Simulation summary

Hf2Si3 (I-4m2, No. 119)
functional: r2SCAN+rVV10
unit cell volume (20 atoms): 327.2 Å³

TaCu3 (P4/nmm, No. 129)
functional: r2SCAN
unit cell volume (Z = 2): 105.5 Å³
volume per atom: 13.19 Å³

MgGeN2 (R3m, No. 160)
functional: r2SCAN
unit cell volume (hexagonal axes, 12 atoms): 143.1 Å³

LaAuAsH (P3m1, No. 156)
functional: PET-OMat-S (machine-learned potential)
unit cell volume (4 atoms): 75.97 Å³

Ga2(CN2)3 (R-3c, No. 167)
functional: r2SCAN
unit cell volume (hexagonal axes): 753.1 Å³
number of formula units Z: 6

BaSrNF (R3m, No. 160)
functional: PBEsol
unit cell volume (hexagonal axes, 12 atoms): 242.1 Å³

BaRuBi2 (I4/mmm)
functional: SevenNet-l3i5 (machine-learned potential)
unit cell volume (16 atoms): 519.5 Å³

Mn2InP2 (Cmmm)
functional: PBEsol
remark: not the ground state
unit cell volume: 164.1 Å³
number of atoms in the cell: 10

NaCrZn3Si (C2/m)
functional: PBE
unit cell volume (24 atoms): 428.6 Å³
volume per atom: 17.86 Å³

IrSiP (Pmn21, No. 31)
functional: PET-OMat-S (machine-learned potential)
unit cell volume (Z = 2): 92.28 Å³
volume per atom: 15.38 Å³

CuCd4As3 (P-6m2, No. 187)
functional: PBE
unit cell volume: 176.6 Å³
number of formula units Z: 1

UWO6 (R-3, No. 148)
functional: r2SCAN+D4
unit cell volume (hexagonal axes): 347.0 Å³
number of atoms in the cell: 24
volume per atom: 14.46 Å³

Pd4AuCuSn2 (Pmmm, No. 47)
functional: SOGGA11
unit cell volume (Z = 1): 133.7 Å³

BaCdPt (P4/nmm)
functional: BLYP
unit cell volume: 173.9 Å³
number of atoms in the cell: 6

CaCoAgGe2 (F222, No. 22)
functional: PET-OMat-S (machine-learned potential)
unit cell volume (Z = 4): 375.2 Å³

Ca2AuN (Cmcm, No. 63)
functional: WC
unit cell volume (16 atoms): 305.8 Å³
volume per atom: 19.11 Å³

Hg3F2 (I4/mmm, No. 139)
functional: r2SCAN+D4
unit cell volume: 215.0 Å³
number of formula units Z: 2

Rb2PoI6 (I4/m, No. 87)
functional: LDA
unit cell volume (Z = 2): 735.8 Å³

B-Nb2O5
functional: PET-OMat-S+D3(BJ) (machine-learned potential)
unit cell volume: 346.4 Å³
number of formula units Z: 4
volume per atom: 12.37 Å³

MgSc2Cd (Fm-3m, No. 225)
functional: HSE03
unit cell volume: 360.5 Å³
number of atoms in the cell: 16

Sr2LaAl2O7 (I4/mmm)
functional: r2SCAN
unit cell volume (Z = 2): 288.2 Å³

CsCl-type RhAl
functional: PBE
unit cell volume: 27.28 Å³
number of atoms in the cell: 2

Sr4SiGeO8 (F222, No. 22)
functional: rigid-ion Morse (force field)
unit cell volume: 904.6 Å³
number of formula units Z: 4
volume per atom: 16.15 Å³

FeCo4 (I4/m, No. 87)
functional: MACE-MPA-0 (machine-learned potential)
unit cell volume (10 atoms): 111.7 Å³